First-principles data

| Compound | Space group | Theory | Result |
|---|---|---|---|
| SnN7H16Se3 | P-1 | r2SCAN+rVV10 | distance between the nearest nitrogen and hydrogen atoms 1.02 angstrom; distance between the nearest hydrogen and selenium atoms 2.33 angstrom; distance between the nearest tin and selenium atoms 2.48 angstrom |
| rhombohedral Sb₂TeS₂ | R3̄m | r2SCAN+rVV10 | distance between the nearest antimony and sulfur atoms 2.69 angstrom; distance between the nearest antimony and tellurium atoms 3.13 angstrom |
| orthorhombic La₂FeRuSi₄ | Amm2 | DFT (r2SCAN) | distance between the nearest iron and silicon atoms 2.34 angstrom; distance between the nearest ruthenium and silicon atoms 2.34 angstrom; Si–Si nearest-neighbor distance 2.42 angstrom; distance between the nearest lanthanum and silicon atoms 3.16 angstrom |
| orthorhombic YRhGe | Pnma | DFT (r2SCAN) | distance between the nearest rhodium and germanium atoms 2.54 angstrom; distance between the nearest yttrium and germanium atoms 2.99 angstrom |
| GdPt2Si | Pnma | DFT (r2SCAN) | distance between the nearest platinum and silicon atoms 2.48 angstrom; distance between the nearest gadolinium and platinum atoms 2.98 angstrom |
| orthorhombic LaYMg₃ | Imma | DFT (r2SCAN) | Mg–Mg nearest-neighbor distance 3.09 angstrom; La–La nearest-neighbor distance 3.17 angstrom; distance between the nearest yttrium and magnesium atoms 3.23 angstrom |
| monoclinic FeAlCrO₄ | C2/c | r2SCAN+U | distance between the nearest aluminum and oxygen atoms 1.90 angstrom; distance between the nearest chromium and oxygen atoms 1.99 angstrom; distance between the nearest iron and oxygen atoms 1.99 angstrom |
| orthorhombic BaNiPtAl₅ | Imm2 | DFT (r2SCAN) | distance between the nearest nickel and aluminum atoms 2.26 angstrom; distance between the nearest platinum and aluminum atoms 2.41 angstrom; distance between the nearest barium and aluminum atoms 3.47 angstrom |
| monoclinic Ca₂CuIn₃ | Cm | DFT (r2SCAN) | distance between the nearest copper and indium atoms 2.66 angstrom; distance between the nearest calcium and indium atoms 3.24 angstrom |
| triclinic Ca₂LaCu₂GaO₇ | P1 | r2SCAN+U | distance between the nearest gallium and oxygen atoms 1.79 angstrom; distance between the nearest copper and oxygen atoms 1.92 angstrom; distance between the nearest calcium and oxygen atoms 2.28 angstrom; distance between the nearest lanthanum and oxygen atoms 2.41 angstrom |
| tetragonal ScCo₈ | I4/mmm | DFT (r2SCAN) | Co–Co nearest-neighbor distance 2.36 angstrom; distance between the nearest scandium and cobalt atoms 2.64 angstrom |
| orthorhombic ThGe₂ (thorium digermanide) | Cmcm | DFT (r2SCAN) | Ge–Ge nearest-neighbor distance 2.55 angstrom; distance between the nearest thorium and germanium atoms 3.07 angstrom |
| monoclinic NaUF₅ | P2₁/c | r2SCAN+U | distance between the nearest uranium and fluorine atoms 2.13 angstrom; distance between the nearest sodium and fluorine atoms 2.22 angstrom |
| tetragonal TiPt₇Si₂ | I4/mmm | DFT (r2SCAN) | distance between the nearest platinum and silicon atoms 2.45 angstrom; Pt–Pt nearest-neighbor distance 2.79 angstrom; distance between the nearest titanium and platinum atoms 2.79 angstrom |
| trigonal SbTeAt | P3m1 | r2SCAN+rVV10 | distance between the nearest antimony and tellurium atoms 2.98 angstrom; distance between the nearest antimony and astatine atoms 3.28 angstrom |
| monoclinic Mn₃O₄F₂ | Cm | r2SCAN+U | distance between the nearest manganese and oxygen atoms 1.78 angstrom; distance between the nearest manganese and fluorine atoms 1.91 angstrom |
| hexagonal Re₂N | P6₃/mmc | DFT (r2SCAN) | distance between the nearest rhenium and nitrogen atoms 2.17 angstrom |
| orthorhombic Sr₃Zn₄Si₄ | Immm | DFT (r2SCAN) | Si–Si nearest-neighbor distance 2.40 angstrom; distance between the nearest zinc and silicon atoms 2.43 angstrom; distance between the nearest strontium and zinc atoms 3.26 angstrom; distance between the nearest strontium and silicon atoms 3.28 angstrom |
| monoclinic C₁₆H₁₂CuN₄O₄ | C2/c | r2SCAN+rVV10 | distance between the nearest nitrogen and hydrogen atoms 1.02 angstrom; distance between the nearest carbon and hydrogen atoms 1.08 angstrom; distance between the nearest carbon and oxygen atoms 1.25 angstrom; distance between the nearest carbon and nitrogen atoms 1.34 angstrom; C–C nearest-neighbor distance 1.37 angstrom; distance between the nearest copper and oxygen atoms 1.99 angstrom |
| cubic ordered Hf₀.₅Ti₀.₅Cr₂ | F4̄3m | DFT (r2SCAN) | Cr–Cr nearest-neighbor distance 2.45 angstrom; distance between the nearest hafnium and chromium atoms 2.88 angstrom; distance between the nearest titanium and chromium atoms 2.88 angstrom |
| TlCu2Te2 | I4/mmm | DFT (r2SCAN) | distance between the nearest copper and tellurium atoms 2.61 angstrom; distance between the nearest thallium and tellurium atoms 3.60 angstrom |
| monoclinic Bi₂ScAlO₆ | P2₁/c | DFT (r2SCAN) | distance between the nearest aluminum and oxygen atoms 1.93 angstrom; distance between the nearest scandium and oxygen atoms 2.10 angstrom; distance between the nearest bismuth and oxygen atoms 2.31 angstrom |
| tetragonal ordered SrSe₀.₅S₀.₅ | P4/nmm | r2SCAN+rVV10 | distance between the nearest strontium and sulfur atoms 2.99 angstrom; distance between the nearest strontium and selenium atoms 3.07 angstrom |
| orthorhombic Sc₂Mg₃Co₂ | Cmmm | DFT (r2SCAN) | Co–Co nearest-neighbor distance 2.35 angstrom; distance between the nearest scandium and cobalt atoms 2.64 angstrom; distance between the nearest magnesium and cobalt atoms 2.81 angstrom; Mg–Mg nearest-neighbor distance 3.11 angstrom |